At the r²SCAN+SOC level, ZnIrLaCa (space group Amm2, orthorhombic) shows a cell volume V of 196.8 Å³ and a number of atoms in the cell of 8.
At the r²SCAN+U+rVV10 level, WLi2Cl6 (space group R-3, rhombohedral) shows a cell volume V (hexagonal axes, Z = 3) of 581.0 Å³ and a volume per atom of 21.52 Å³.
According to MACE-MPA-0 (machine-learned potential), AlLuO3 (space group Cm, monoclinic) has a cell volume V (Z = 4) of 239.2 Å³.
According to PBE, low quartz (SiO2) has a cell volume V (Z = 3) of 120.7 Å³.
According to r2SCAN, Er2Na2B2TeO10 (space group P21/c, monoclinic) has a cell volume V (34 atoms) of 401.5 Å³.
At the HSE06 level, orthorhombic ZnGeN2 (space group Pna21, orthorhombic) shows a cell volume V of 181.8 Å³, a number of formula units Z of 4 and a volume per atom of 11.36 Å³.
At the PBE+U level, TaPO5 (space group C2/m, monoclinic) shows a cell volume V of 367.6 Å³ and a number of atoms in the cell of 28.
According to r²SCAN+U+rVV10, gamma-Co2SiO4 has a cell volume V (56 atoms) of 537.6 Å³.
According to r2SCAN, RuSi (space group Pnma) has a cell volume V (Z = 4) of 107.4 Å³.
According to PBEsol, Zn2Pb2Se2TeS (space group P3m1, trigonal) has a cell volume V (8 atoms) of 235.4 Å³.
According to PBE, Al3Ga2InP6 (space group P31m, trigonal) has a cell volume V (12 atoms) of 260.1 Å³.
At the PET-OMat-S (machine-learned potential) level, V2La2B3 (space group C2/m, monoclinic) shows a cell volume V (14 atoms) of 255.6 Å³.
At the PET-OMat-S (machine-learned potential) level, AgPd4Y (space group F-43m, cubic) shows a cell volume V (Z = 4) of 429.5 Å³.
According to r²SCAN+rVV10, Cu3NaS3 (space group P63/mmc, hexagonal) has a cell volume V (14 atoms) of 238.6 Å³.
According to BLYP, PtTe (space group R-3m, rhombohedral) has a cell volume V (hexagonal axes) of 323.0 Å³ and a number of formula units Z of 6.
At the r²SCAN+D3(BJ)-ATM level, rutile HfO2 shows a cell volume V of 75.07 Å³ and a number of atoms in the cell of 6.